Experiment gives TiBaO3 (perovskite, P4mm) a band gap of 3.3 eV (approximate). Calculations on orthorhombic perovskite TiBaO$_3$ with HISS yield a calculated max. energy gap near E$_F$ of 4.573 eV and a calculated energy of the lowest unoccupied state relative to the highest occupied state of 4.573 eV.
With r2SCAN+rVV10, we obtain for RhY$_2$Si$_2$ (#12) an E$_f$ of -1.05 eV atom⁻¹.
With r²SCAN, we obtain for Nd$_2$H$_2$SeS (#164) (remark: 4f levels left out) a hull distance of 1 meV/atom and a density ρ of 6.25 g cm⁻³.
Calculations on Tb2Ru3Ge5 (Ibam) with r²SCAN yield a modulus of rigidity (G) of 77.6 GPa, an elastic modulus of 198 GPa, a Poisson's coefficient ν of 0.28, a density ρ of 9.32 g cm⁻³, a bulk modulus −V(∂P/∂V) of 148 GPa and a universal anisotropy index (5G_V/G$_R$ + K$_V$/K$_R$ − 6) of 0.13.
Calculations on Fe$_5$Si (#123) with r²SCAN yield a real part of the relative permittivity at 633 nm of -4.2 and an Im(ε) at 633 nm of 20.
With r²SCAN, we obtain for Ir$_2$GaBa$_5$O$_{11}$ (#62) a hole effective mass along the b axis of 2.0 m₀, a c-axis hole effective mass of 5.6 m₀ and a hole eff. mass (a direction) of 13 m₀.
With r²SCAN, we obtain for RuMg$_2$Sc (#99) an unscreened plasma frequency of 4.33 eV, a Fermi velocity v$_F$ (rms) of 5.58 ×10⁵ m/s, a figure of merit ρ$_{0λ}$ of 15.5 ×10⁻¹⁶ Ω m², a lowest plasma frequency ω$_p$ of 4.22 eV, a highest plasma frequency ω$_p$ in any direction of 4.55 eV and a figure of merit ρλ along the optimal transport axis of 14.6 ×10⁻¹⁶ Ω m².
With HSE06 with spin-orbit coupling where it matters, averaged at 300 K, over all directions, we obtain for ScAgSe$_2$ (#164) a HSE06 mean hole effective mass m$_h$* of 0.33 m₀.
Calculations on Ga$_3$Ru (#136) with HSE06 + spin-orbit coupling yield an undoped electrical conductivity over relaxation time along the a axis at 600 K of 0.0031 ×10¹⁸ per Ω m s, an undoped electrical conductivity over relaxation time along the a axis at 900 K of 0.076 ×10¹⁸ per Ω m s, an undoped electrical conductivity over relaxation time along the c axis at 600 K of 0.0050 ×10¹⁸ per Ω m s and an undoped electrical conductivity over relaxation time along the c axis at 900 K of 0.12 ×10¹⁸ per Ω m s.
With r2SCAN+rVV10, we obtain for In$_2$FeTeSe$_3$ (#1) a single-crystal elastic constant C24 of -3.6 GPa, a single-crystal elastic constant C25 of 0.5 GPa, a single-crystal elastic constant C26 of 1.5 GPa, a single-crystal elastic constant C34 of -3.6 GPa, a single-crystal elastic constant C35 of -3.1 GPa and a single-crystal elastic constant C36 of 0.6 GPa.
Calculations on a-ZrO$_2$ with a crystalline IrRu metal gate with r2SCAN with HSE06 band edges (remark: a learned potential made the glass; doubtful) yield a p-SBH of 3.225 eV.
With r2SCAN with HSE06 band edges, we obtain for a Cl substitutional on O in Ba$_2$GeO$_4$ (#14) (Wyck. 4e, frac. coords [0.3, 0.51, 0.07]) an emission bandwidth at 300 K for hole capture by a center of charge -1 of 0.69 eV.
Calculations on tetragonal GeO$_2$ (100) contacted by TaNi$_2$ (001) with r2SCAN+rVV10 with HSE06 band edges (remark: this method failed a lab check: a barrier's change between two metals on one substrate) yield an n-SBH of 0.25 eV and a p-SBH of 3.50 eV.
Calculations on Ag3VSe4 (P-43m) with r2SCAN and r2SCAN+rVV10 yield an ε$_∞$ of 6.24, a lattice contribution to the static dielectric constant of 0.59, a refractive index of 2.50, a birefringence δ of 0.000, a reflectance in the transparent region below the gap of 0.183 and an optical polarizability of 34.2 Å³ per formula unit.
With r²SCAN, we obtain for AgPtMgY (#216) a modulus of rigidity (G) of 18.6 GPa, an elastic modulus of 52.3 GPa, a Poisson's coefficient ν of 0.41, a density ρ of 8.76 g cm⁻³, a bulk modulus −V(∂P/∂V) of 94.2 GPa and a universal anisotropy index (5G_V/G$_R$ + K$_V$/K$_R$ − 6) of 0.11.
Calculations on an Y-site vacancy in YAP (AlYO$_3$) (under the most favorable growth conditions for the defect) with r2SCAN with HSE06 band edges yield a ΔH$_f$ (E$_F$ = E$_{VBM}$ + E$_g$/2) of -0.76 eV.
Calculations on CrNi$_2$K$_2$Se$_4$ (#12) with r²SCAN yield an unscreened plasma frequency of 1.78 eV, a Fermi velocity v$_F$ (rms) of 3.24 ×10⁵ m/s, a figure of merit ρ$_{0λ}$ of 56.0 ×10⁻¹⁶ Ω m², a lowest plasma frequency ω$_p$ of 0.09 eV, a highest plasma frequency ω$_p$ in any direction of 2.26 eV and a figure of merit ρλ along the optimal transport axis of 29.9 ×10⁻¹⁶ Ω m².
Calculations on an Ag-on-Tm antisite defect in AgTmSe$_2$ (#19) (under the most favorable growth conditions for the defect) with r2SCAN with HSE06 band edges (remark: further charges may be stable) yield a charge-state -1 formation energy (E$_F$ at the VB maximum) of 1.54 eV and a charge-state -2 formation energy (E$_F$ at the VB maximum) of 1.76 eV.
With r²SCAN, we obtain for Sn$_3$AgSr$_3$ (#12) a single-crystal elastic constant C11 of 72.5 GPa, a single-crystal elastic constant C12 of 21.1 GPa, a single-crystal elastic constant C13 of 19.4 GPa, a single-crystal elastic constant C22 of 80.8 GPa, a single-crystal elastic constant C23 of 23.0 GPa and a single-crystal elastic constant C33 of 75.8 GPa.
With r²SCAN, we obtain for FrRb3Au4 (R-3m) a volume of 36.1 Å^3/atom.
With RPA@r2SCAN, we obtain for SnCuAuZr (#216) an E$_f$ of -0.24 eV atom⁻¹.
Calculations on Sn$_2$MgCs$_3$Cl$_9$ (#164) with r2SCAN+rVV10 yield an E$_f$ of -1.91 eV atom⁻¹.
Calculations on IrSnSr$_2$O$_6$ (#14) with r2SCAN shifted to the HSE06 gap yield a n(0) of 2.54, an ε$_∞$ of 6.47, an index of refraction at 589 nm of 1.87, a long-wavelength Δn of 0.262, an optical birefringence at 589 nm of 2.324 and an E$_{onset}$ (direct absorption, α = 1/μm) of 1.66 eV.
Calculations on InN (11$\bar{2}$0) contacted by YPd$_3$ (110) with r2SCAN+rVV10 with HSE06 band edges (remark: this method failed a lab check: a barrier's change between two metals on one substrate) yield an n-SBH of -0.50 eV and a p-SBH of 1.18 eV.